DFT results

HSE12s gives Mg7S2Se3Te2 [R3m] a unit-cell volume (hexagonal axes) of 1138 Å³ and a number of atoms in the cell of 42. DFT-PBEsol gives tetragonal CeCu2SiGe [I4mm, no. 107] a unit-cell volume of 164.3 Å³, a number of formula units Z of 2 and a volume per atom of 16.43 Å³. PBE0 gives In$_4$NSbPAs [No. 8] a unit-cell volume of 402.6 Å³ and a number of atoms in the cell of 16. r2SCAN+rVV10 gives PtAu [No. 123] a unit-cell volume of 32.44 Å³ and a number of formula units Z of 1. r2SCAN+rVV10 gives KNbTe2 [P21/m] a unit-cell volume (8 atoms) of 224.6 Å³. DFT (LDA) gives SrOs$_2$O$_6$ [No. 193] a unit-cell volume of 238.7 Å³, a number of atoms in the cell of 18 and a volume per atom of 13.26 Å³. r2SCAN+D3(BJ) predicts that RuOI$_2$ [No. 71] has a unit-cell volume (8 atoms) of 195.4 Å³. HSE06+D3 gives Ca$_2$PoI$_2$ [No. 166] a unit-cell volume (hexagonal axes) of 540.9 Å³ and a number of formula units Z of 3. DFT-PBEsol predicts that ScInN$_2$ [No. 156] has a unit-cell volume of 59.03 Å³ and a number of atoms in the cell of 4. HSE06+D3 gives InSiTe$_3$ [No. 162] a unit-cell volume of 314.1 Å³ and a number of formula units Z of 2. DFT-r2SCAN predicts that Nb$_3$S$_4$ [No. 176] has a unit-cell volume of 272.9 Å³ and a number of atoms in the cell of 14. optPBE-vdW gives MoCu$_3$ [No. 59] a unit-cell volume of 105.2 Å³ and a number of formula units Z of 2. DFT-PBEsol gives CaPdLiZn [No. 160] a unit-cell volume (hexagonal axes, Z = 3) of 237.7 Å³ and a volume per atom of 19.81 Å³. DFT-PBEsol gives NaAgLiSb [No. 186] a unit-cell volume (8 atoms) of 170.6 Å³ and a volume per atom of 21.32 Å³. DFT-PBEsol gives MnFeZn$_4$ [No. 71] a unit-cell volume (Z = 2) of 155.0 Å³ and a volume per atom of 12.91 Å³. DFT-r2SCAN predicts that LuYCo$_2$Ge$_4$ [No. 51] has a unit-cell volume (Z = 2) of 275.2 Å³.